Simulation summary

## Al₆O (space group R-3m, #166)
GGA-PBEsol results
conventional cell volume (hexagonal axes): 900.3 Å³
number of atoms in the cell: 42

## ZrPd₄AuZn₂ (space group R-3m, #166)
GGA-PBE results
unit-cell volume (hexagonal axes): 388.9 Å³
number of atoms in the cell: 24

## Ta₂TiCN₂ (space group Ama2, #40)
GGA-PBEsol results
unit cell volume: 266.4 Å³
number of formula units Z: 4
volume per atom: 11.10 Å³

## Ta₃Cu₂ (space group I4/mmm, #139)
PET-OMat-S (machine-learned potential) results
cell volume: 158.7 Å³
number of formula units Z: 2
volume per atom: 15.87 Å³

## NbW (space group Pm-3m, #221)
SevenNet-l3i5 (machine-learned potential) results
unit cell volume: 34.15 Å³
number of formula units Z: 1
volume per atom: 17.07 Å³

## Ti3NiN (space group Cmcm)
r²SCAN results
unit cell volume: 253.4 Å³
number of atoms in the cell: 20

## TmMg₅In₃ (space group Amm2, #38)
r²SCAN results
unit-cell volume: 420.1 Å³
number of formula units Z: 2

## CoAs (space group Cmc2₁, #36)
vdW-DF2 results
unit cell volume: 372.8 Å³
number of atoms in the cell: 24

## Mo8CP3 (space group P422)
PET-OMat-S (machine-learned potential) results
volume of the unit cell: 164.6 Å³
number of atoms in the cell: 12

## TiNbSi₄ (space group Amm2, #38)
GGA-PBEsol results
cell volume: 171.1 Å³
number of atoms in the cell: 12
volume per atom: 14.26 Å³

## HfPt₂Se₆ (space group C2/m, #12)
rev-vdW-DF2 results
cell volume V: 407.6 Å³
number of atoms in the cell: 18
volume per atom: 22.65 Å³

## K2NbBr4I2 (space group I4/mmm)
r²SCAN results
unit-cell volume: 634.6 Å³
number of atoms in the cell: 18
volume per atom: 35.26 Å³

## Cs₃OCl (space group Pnma, #62)
r²SCAN+rVV10 results
unit-cell volume: 665.0 Å³
number of formula units Z: 4
volume per atom: 33.25 Å³

## Fe₂CoNi₉ (space group P4/mmm, #123)
MACE-MPA-0 (machine-learned potential) results
volume of the conventional unit cell: 133.2 Å³
number of formula units Z: 1

## MnPtPdNi (space group Pmmm)
SevenNet-0 (machine-learned potential) results
unit cell volume: 54.81 Å³
number of atoms in the cell: 4

## TaNbPt₂ (space group Cmmm, #65)
r²SCAN results
cell volume: 129.1 Å³
number of formula units Z: 2

## C₆H₁₄Cl₄CoN₂ (space group P2₁/c, #14)
rVV10 results
conventional cell volume: 1132 Å³
number of formula units Z: 4
volume per atom: 10.48 Å³

## Co₂PtCu (space group P2/m, #10)
GGA-PBEsol results
unit-cell volume: 48.18 Å³
number of formula units Z: 1

## Sc₂ZrAl₆ (space group P6/mmm, #191)
revTPSS results
volume of the unit cell: 161.4 Å³
number of atoms in the cell: 9

## TaMoCN (space group P3m1, #156)
GGA-PBE results
unit cell volume (Z = 1): 43.15 Å³
volume per atom: 10.79 Å³

## WMoAl10 (space group P312)
LDA results
unit cell volume: 178.6 Å³
number of formula units Z: 1

## Mn2Ni3Ga (space group Cmmm)
r²SCAN results
conventional cell volume: 146.4 Å³
number of formula units Z: 2
volume per atom: 12.20 Å³

## CoMnNi₄ (space group Pm, #6)
PET-OMat-S (machine-learned potential) results
conventional cell volume (Z = 1): 66.79 Å³

## Ni₅Pd (space group P-3m1, #164)
GGA-PBEsol results
unit cell volume (12 atoms): 135.2 Å³

## LuSc₅IrO₁₂ (space group P1, #1)
MACE-MPA-0+D3(BJ) (machine-learned potential) results
unit cell volume: 220.7 Å³
number of formula units Z: 1
volume per atom: 11.62 Å³

## Na₃ReO₂N₂ (space group Fmm2, #42)
r²SCAN+rVV10 results
cell volume: 505.6 Å³
number of formula units Z: 4
volume per atom: 15.80 Å³

## LiBaCa (space group P6₃/mmc, #194)
r²SCAN results
cell volume (6 atoms): 262.1 Å³

## La₂Pt₄AgSb₃ (space group P-4m2, #115)
r²SCAN results
conventional cell volume (Z = 1): 224.0 Å³

## CsRu₂B₂ (space group I4/mmm, #139)
r²SCAN results
unit-cell volume: 207.0 Å³
number of formula units Z: 2
volume per atom: 20.70 Å³

## Cd₃ZnS₄ (space group Pmm2, #25)
Stillinger-Weber (force field) results
volume of the conventional unit cell: 187.8 Å³
number of atoms in the cell: 8
volume per atom: 23.48 Å³

## cubic CdTe
AFQMC results
conventional cell volume: 274.6 Å³
number of atoms in the cell: 8

## TiCu₂Ga (space group P4/mmm, #123)
OFR2 results
unit cell volume: 53.79 Å³
number of atoms in the cell: 4